B3 BeS (ε<sub>biax</sub> = -1.5% in the (111) plane) was studied in G0W0+BSE, where its real part of the complex refractive index at 589 nm with excitonic effects equals 2.426. Mg3ZnO4 (P-43m) was studied in HSE06+BSE, where its real part of the complex refractive index at 589 nm with excitonic effects equals 1.833. Mg<sub>6</sub>GeO<sub>8</sub> (Fm-3m, no. 225) (ε<sub>biax</sub> = -1.6% in the (001) plane) was studied in HSE06+BSE, where its real part of the complex refractive index at 589 nm with excitonic effects equals 1.812. the potassium palladium hydride K<sub>2</sub>PdH<sub>6</sub> (Fm-3m, no. 225) was studied in HSE06+BSE, where its real part of the complex refractive index at 589 nm with excitonic effects equals 2.021.